Calculated properties

crystal & symmetry & case & method & remark & E_f [eV per atom] \\
\hline
Ba1 Cu1 Sb2 Te4 & Cmcm & - & r2SCAN+rVV10 & - & -0.51 \\
Al3 Fe4 Ti2 & P-3m1 & - & DFT (r2SCAN) & - & -0.30 \\
Ag3 Au1 In4 O8 & R-3m & - & DFT (PBEsol) & - & -1.06 \\
Mg2MoB6 & P6/mmm & - & DFT (r2SCAN) & - & -0.32 \\
ZnAlPSe & R3m & - & WC & - & -0.63 \\
P2 Se1 Te1 Ti2 & Imm2 & - & hybrid DFT (HSE06) & - & -0.93 \\
Al1 Cu2 Ga1 Y1 & P4/nmm & - & DFT (r2SCAN) & - & -0.49 \\
TlAuBr2Cl2 & C2/c & - & r2SCAN+rVV10 & - & -0.65 \\
LaV0.125Sc0.875O3 & Pnma & random alloy & r2SCAN+U & - & -3.84 \\
CrTe2 & Pnnm & - & DFT (PBEsol) & not the ground state & -0.15 \\
Cu1 Mo1 O6 Te1 & P21212 & - & r2SCAN+rVV10 & - & -1.48 \\
Ge3 Rh1 Sr1 & I4mm & - & r2SCAN+rVV10 & - & -0.62 \\